First-principles data

compound  symmetry  system  functional  remark  result
HoCu4In  F-43m  -  r2SCAN meta-GGA  -  bulk modulus K 119 GPa
Sr3Co2O5Cl2  Imm2  -  r²SCAN+U and HSE06  -  highest longitudinal piezoelectric constant e 1.06 C/m²; maximum longitudinal piezoelectric strain coefficient 8.5 pC/N; max. piezo charge constant d (shear mode) 14.1 pC/N; magnitude of the hydrostatic piezoelectric coefficient dh 2.4 pC/N; piezoelectric voltage constant g33 maximized over crystal orientation 41.1 mV m/N; (k_t²)_max 3.7 %
Bi₂TlNaCs₂  Ibam, No. 72  -  r²SCAN+rVV10  -  mean atoms-in-molecules (AIM) charge on Cs 0.67 e; mean atoms-in-molecules (AIM) charge on Na 0.79 e; mean atoms-in-molecules (AIM) charge on Tl 0.01 e; mean atoms-in-molecules (AIM) charge on Bi -1.07 e
MnRb₂Br₄  Fmmm, No. 69  -  HSE06 hybrid DFT  -  total magnetic moment per atom 0.00 μ_B/atom
SnTiPt₂  Cmcm, No. 63  -  HSE06 hybrid DFT  -  calculated E_gap 0.00 eV
β-CuRbC₂  -  -  r2SCAN meta-GGA  -  absorption edge at α = 10 μm⁻¹ 2.245 eV; real refractive index (193 nm) 1.528; absorption index k at 193 nm 0.350
SnAuSrF₇  P2/m, No. 10  -  r2SCAN meta-GGA  -  calculated smallest direct gap 1.68 eV
CsBr₂F  P4/mmm, No. 123  -  r²SCAN+rVV10  -  G 7.0 GPa; Young's modulus E 18.8 GPa; Poisson's ratio 0.35; crystallographic density Dx 4.02 g cm⁻³; bulk modulus B 19.1 GPa; universal anisotropy 12
PtTaS₂Se₂  Cm, No. 8  two-dimensional (2D) nanosheet, 1 layer  r2SCAN meta-GGA  -  calculated E_gap 0.00 eV
Sn₅Sr₃  Cmcm, No. 63  -  r2SCAN meta-GGA  -  mean imaginary part of the interband dielectric function from 800 to 2500 nm 24
Re/Ge(110) interface  -  -  r2SCAN meta-GGA  -  interfacial energy 1.61 J m⁻²
SmSeO₃Cl  Pnma, No. 62  N-for-O substitution, site 8d at 0.14 0.58 0.07, in equilibrium with the phases into which the crystal would decompose  r²SCAN with HSE06 band edges  -  midgap formation energy 3.61 eV
Lu2SSe2  C2  -  WC  doubtful: it includes the strain energy of another functional's geometry  formation energy from the elements -1.86 eV/atom
CoRb₂F₆  Fm-3m, No. 225  -1.2% uniaxial strain along [001]  MACE-MPA-0 (machine-learned potential)  -  energy relative to the unstrained structure 0.290 meV per atom; tension-positive uniaxial stress -0.410 GPa
Y₆P₂TeS₃  C2/m, No. 12  -  r2SCAN meta-GGA  -  ρλ along the worst axis 40.6 ×10⁻¹⁶ Ω m²
Hf3Pd3Sb4  I-43d  -  r2SCAN meta-GGA  -  B/G 2.57; longitudinal elastic wave velocity (vl) 4.25 km s⁻¹; transverse sound velocity 2.15 km s⁻¹; mean acoustic wave velocity 2.41 km s⁻¹; θD 262 K; κph,min 0.63 W/(m·K)
NbCs₂Cl₄I₂ (100) surface  I4/mmm, No. 139  15.4 Å film  DFT (PBEsol)  -  mean density of states in a window of roughly ±0.2 eV centred on EF 1.198 states/eV per atom
In₂TeO₆  P321, No. 150  F-for-O substitution, site 6g at 0.13 0.59 0.27, in the growth that favours it most  r²SCAN with HSE06 band edges  further charges may be stable  defect formation energy ΔHD,q (q = +1, EF = EV) -2.08 eV; defect formation energy ΔHD,q (q = -1, EF = EV) 4.69 eV
GaCuPt₂ (100) surface  I4/mmm, No. 139  9.9 Å film  DFT-LDA  -  work function Φ 5.15 eV
Hf2FeNi  P4/mmm  -  r2SCAN meta-GGA  -  saturation magnetisation μ_0M_s 0.18 T; spin polarization at EF 12 %
C₁₂H₈Cl₂O₉Pb₂S₂  P-1, No. 2  -  r²SCAN+rVV10  -  energy above the ground-state hull 245 meV per atom; E_coh per atom 4.92 eV/atom; crystallographic density Dx 3.29 g cm⁻³; formation enthalpy with spin-orbit coupling -0.568 eV/atom
Ba4YMo3O12  Immm  -  r²SCAN+U  -  nearest-neighbour Mo–O distance 1.95 Å; nearest-neighbour Y–O distance 2.17 Å; nearest-neighbour Ba–O distance 2.92 Å
Al₂Pt₂MgSc  P-3m1, No. 164  -  r2SCAN meta-GGA  -  plasma frequency 5.78 eV; RMS Fermi velocity 6.97 ×10⁵ m/s; ρ0λ product 10.8 ×10⁻¹⁶ Ω m²; minimum unscreened plasma frequency 5.59 eV; maximum plasma frequency 5.87 eV; resistivity × MFP along the best axis 10.6 ×10⁻¹⁶ Ω m²
bixbyite In2O3  Ia-3  Ca on In's site  HSE06 hybrid DFT  -  (0/−) defect level above the top of the valence band 0.61 eV; (0/−) defect level below the bottom of the conduction band 1.99 eV